## In(101) deposited on SrMoO<sub>4</sub>(112)
r2SCAN+rVV10 with HSE06 band edges results
n-type Schottky barrier height: 0.87 eV